CaFeO<sub>2</sub>Br (space group No. 63) by r2SCAN linear response → Weiss temperature from linear-response exchange parameters -1008 K
Ba2Ru2O7 (space group C2), transition: Néel by r2SCAN linear response → Weiss temperature from linear-response exchange parameters -615 K, magnon bandwidth from linear-response theory 140 meV, magnon velocity v<sub>m</sub> calculated by the linear-response method 48.7 km s⁻¹
SrCrO2 (space group P4/mmm), transition: Néel by r2SCAN linear response → Weiss temperature from linear-response exchange parameters -999 K, magnon bandwidth from linear-response theory 134 meV, magnon velocity v<sub>m</sub> calculated by the linear-response method 56.0 km s⁻¹
CrSeI (space group No. 131), transition: Curie by PBE linear response → Weiss temperature from linear-response exchange parameters 367 K, magnon bandwidth from linear-response theory 90 meV
sodium barium iridium oxide (Na<sub>2</sub>Ba<sub>2</sub>Ir<sub>2</sub>O<sub>9</sub>) (space group No. 164), transition: Néel by r2SCAN linear response → Weiss temperature from linear-response exchange parameters -675 K, magnon bandwidth from linear-response theory 73 meV, magnon velocity v<sub>m</sub> calculated by the linear-response method 39.0 km s⁻¹
ReTiBa<sub>2</sub>O<sub>6</sub> (space group R-3m), transition: Néel by PBE linear response → Weiss temperature from linear-response exchange parameters -1185 K, magnon bandwidth from linear-response theory 190 meV
Pd<sub>2</sub>TeO<sub>6</sub> (space group No. 149), transition: Néel by r2SCAN linear response → Weiss temperature from linear-response exchange parameters -224 K, magnon bandwidth from linear-response theory 52 meV, magnon velocity v<sub>m</sub> calculated by the linear-response method 36.0 km s⁻¹
vanadium technetium chloride (VTcCl<sub>6</sub>) (space group No. 149), transition: Néel by r2SCAN linear response → Weiss temperature from linear-response exchange parameters -300 K, magnon bandwidth from linear-response theory 61 meV, magnon velocity v<sub>m</sub> calculated by the linear-response method 23.1 km s⁻¹
gallium chromium molybdenum oxide (Ga<sub>2</sub>CrMoO<sub>6</sub>) (space group No. 146), transition: Néel by r2SCAN linear response → Weiss temperature from linear-response exchange parameters -970 K, magnon bandwidth from linear-response theory 164 meV, magnon velocity v<sub>m</sub> calculated by the linear-response method 50.2 km s⁻¹
magnesium nickel oxide (Mg<sub>3</sub>NiO<sub>4</sub>) (space group No. 221), transition: Néel by PBE+U linear response → Weiss temperature from linear-response exchange parameters -500 K, magnon bandwidth from linear-response theory 132 meV, magnon velocity v<sub>m</sub> calculated by the linear-response method 48.6 km s⁻¹
NiTcO3 (space group R3c), transition: Néel by r2SCAN linear response → Weiss temperature from linear-response exchange parameters -521 K, magnon velocity v<sub>m</sub> calculated by the linear-response method 34.2 km s⁻¹